Simulation summary

According to DFT (r2SCAN), TaPd$_{2}$P$_{2}$ in P$\bar{3}$m1 has a unit cell volume (5 atoms) of 78.52 Å³. At the EAM (force field) level, PdAu3 in C2/m shows a conventional cell volume (Z = 4) of 262.5 Å³ and a volume per atom of 16.40 Å³. According to DFT (r2SCAN), NaMnP in P4/nmm has a cell volume V (6 atoms) of 112.3 Å³. At the DFT (PBEsol) level, Nd2Li3Ag in R-3m shows a unit-cell volume (hexagonal axes) of 397.6 Å³, a number of atoms in the cell of 18 and a volume per atom of 22.09 Å³. At the DFT (PBEsol) level, MgCN$_{2}$ in I$\bar{4}$2d shows a unit cell volume of 444.2 Å³ and a number of formula units Z of 8. At the DFT (r2SCAN) level, TaNiPt in I4mm shows a cell volume of 87.60 Å³ and a number of atoms in the cell of 6. According to DFT (r2SCAN), V$_{3}$Cu$_{2}$ in I4/mmm has a volume of the unit cell (10 atoms) of 125.4 Å³ and a volume per atom of 12.54 Å³. According to DFT-LDA, HgZnCdSSe$_{2}$ in P1 has a unit-cell volume of 147.3 Å³, a number of atoms in the cell of 6 and a volume per atom of 24.55 Å³. According to DFT (PBE), TaMo$_{2}$Ge$_{3}$Si$_{3}$ in P4/nmm has a cell volume V of 266.8 Å³, a number of atoms in the cell of 18 and a volume per atom of 14.82 Å³. According to DFT (PBEsol), Sr2Hg2InGa5 in C2 has a unit cell volume of 454.9 Å³ and a number of formula units Z of 2. According to MACE-MPA-0 (machine-learned potential), MgOsO$_{4}$ in P2/c has a unit cell volume of 133.8 Å³, a number of atoms in the cell of 12 and a volume per atom of 11.15 Å³. According to DFT (PBEsol), BaPb$_{2}$Te$_{3}$ in P$\bar{3}$m1 has a volume of the unit cell (12 atoms) of 434.0 Å³. At the hybrid DFT (HSE06) level, B2 FeCo in Pm$\bar{3}$m shows a unit cell volume of 23.61 Å³ and a number of formula units Z of 1. At the SevenNet-0 (machine-learned potential) level, YNbO$_{4}$ in I4$_{1}$/amd shows a unit cell volume (Z = 4) of 364.0 Å³ and a volume per atom of 15.17 Å³. According to DFT (r2SCAN), half-Heusler ScPdSb in F$\bar{4}$3m has a unit cell volume (Z = 4) of 256.2 Å³. According to r²SCAN+rVV10, MgTiN$_{2}$ in R$\bar{3}$m has a unit cell volume (hexagonal axes, 12 atoms) of 116.6 Å³. At the DFT (r2SCAN) level, Zr$_{3}$V$_{2}$Sn$_{3}$N in P6$_{3}$/mcm shows a volume of the conventional unit cell of 324.0 Å³, a number of formula units Z of 2 and a volume per atom of 18.00 Å³. According to DFT (r2SCAN), CaAu$_{2}$In in P4/mmm has a cell volume (4 atoms) of 86.25 Å³. At the EAM (force field) level, W4Mo3 in C2/m shows a volume of the unit cell (Z = 2) of 222.1 Å³ and a volume per atom of 15.87 Å³. According to DFT (PBEsol), Ta$_{3}$NbN$_{4}$O$_{4}$ in C2 has a unit-cell volume of 312.7 Å³ and a number of atoms in the cell of 24. At the DFT (r2SCAN) level, Nb$_{5}$VN$_{6}$ in P$\bar{6}$ shows a cell volume (Z = 1) of 133.1 Å³. At the revPBE level, α-Li$_{2}$IrO$_{3}$ shows a cell volume V of 228.0 Å³ and a number of atoms in the cell of 24. According to DFT (PBE), TiTaRe2 in Pmmm has a unit cell volume (Z = 1) of 62.97 Å³ and a volume per atom of 15.74 Å³. According to PET-MAD-S 1.6 (machine-learned potential), SrAu2GeO4 in I222 has a conventional cell volume of 268.9 Å³ and a number of formula units Z of 2. According to PBE+D3(BJ), PtSeTe in P3m1 has a volume of the conventional unit cell (3 atoms) of 65.33 Å³. At the DFT (r2SCAN) level, MgAl$_{2}$GeN$_{4}$ in Cmc2$_{1}$ shows a unit-cell volume (Z = 4) of 352.3 Å³. According to DFT (PBEsol), LuRhF6 in R-3 has a conventional cell volume (hexagonal axes) of 358.1 Å³ and a number of formula units Z of 3. At the CHGNet 0.3.0 (machine-learned potential) level, Pb2HfTiS6 in Pmm2 (remark: doubtful: it relaxed to a cell whose proportions differ from the given one's by over 8%) shows a unit cell volume (10 atoms) of 247.5 Å³. According to HISS, Pd$_{4}$Cu$_{3}$Sn$_{2}$ in C2/m has a unit cell volume (Z = 2) of 270.4 Å³. According to DFT (PBE), VCrGeC in P6$_{3}$mc has a unit cell volume of 92.40 Å³ and a number of atoms in the cell of 8. At the DFT (PBEsol) level, InGa$_{2}$AsP$_{2}$ in I$\bar{4}$m2 shows a conventional cell volume (12 atoms) of 271.7 Å³. At the DFT (r2SCAN) level, BaEr$_{2}$O$_{4}$ in Pnma shows a conventional cell volume of 423.4 Å³ and a number of atoms in the cell of 28.